DFT results

BaMgF₄(010) covered by Ti₃Al(0001) was studied in r2SCAN+rVV10, where its minimum interfacial distance equals 2.07 angstrom and its interface dipole Δ equals 1.74 eV.
Cs₂ZnHfTe₄ [C2/c] was studied in r2SCAN+rVV10, where its enthalpy of formation equals -1.00 eV atom⁻¹.
Within DFT-r2SCAN, Gd₂Pd₂Pb [P4/mbm] is found to have a magnetic moment of 0.00 Bohr magnetons per atom.
La₂PdSn₂ [C2/m] was studied in DFT-r2SCAN, where its ρ × λ (worst axis) equals 46.5 ×10⁻¹⁶ Ω m² and its current spin polarization equals 16 %.
Within r2SCAN+rVV10 with HSE06 band edges, P21/c ZrO2(110) on Cmc21 Mg2PN3(100) is found to have a valence band offset of the film with respect to the substrate of -2.05 eV and a conduction band offset of the film with respect to the substrate of -2.00 eV.
Within r2SCAN+rVV10, CsNdMgTe3 [Cmcm] (remark: 4f levels left out) is found to have an energy above the convex hull of 0.0 meV per atom, a calculated density of 4.91 g/cm^3 and a spin-orbit-corrected formation energy per atom of -1.461 eV atom⁻¹.
Migration of the oxygen vacancy in BaNb₂O₆ [Pbam] (ion charge: -2, path: the easiest) was studied in HSE06 on a learned potential's paths, where its diffusion barrier equals 0.51 eV.
Within r2SCAN+rVV10, Tl₄LaF₇ [C2/m] is found to have a volume of 20.3 Å³ per atom.
Within DFT-r2SCAN, Ti₄VRu₅ [P4/mmm] (remark: metallic, and in good metals electrons carry most of the heat) is found to have a Pugh's ratio B/G of 2.02, a speed of sound (longitudinal) of 6.65 km/s, a shear sound velocity of 3.63 km/s, an average sound velocity of 4.05 km/s, a characteristic Debye temperature Θ of 498 K and a minimum lattice thermal conductivity κ_min of 1.3 W m⁻¹ K⁻¹.
Free holes in BaCu₂SnSe₄ [Ama2] was studied in r2SCAN + SOC (remark: The undoped crystal's own electrons and holes change the coefficient by 10 μV/K or more up to 10¹⁹ per cm³ at 900 K, and the second set's often at heavier doping and lower temperature too. Those values, of which some even have their sign reversed, hang on the gap, and on giving electrons and holes the same relaxation time. r2SCAN usually makes a gap too narrow), where its Seebeck coefficient at 600 K and a carrier concentration of 1e+18 cm⁻³ equals 714 μV K⁻¹, its Seebeck coefficient at 600 K and a carrier concentration of 1e+19 cm⁻³ equals 525 μV K⁻¹, its Seebeck coefficient at 600 K and a carrier concentration of 1e+20 cm⁻³ equals 329 μV K⁻¹ and its Seebeck coefficient at 600 K and a carrier concentration of 1e+21 cm⁻³ equals 146 μV K⁻¹.
Within r2SCAN with HSE06 band edges, Ge_Sn in SnGeO₄ [Cmmm] is found to have a PL band width W(300 K) for electron capture by the +1 state of 0.68 eV.
Ba3MgTiWO9 [P63mc] was studied in DFT-r2SCAN, where its magnitude of the Ti quadrupole coupling constant equals 15.4 MHz, its position of the highest-frequency peak in the titanium NQR spectrum equals 3.31 MHz, its W-site V_zz equals -0.30 ×10²¹ V/m² and its EFG asymmetry parameter η at the W site equals 0.00.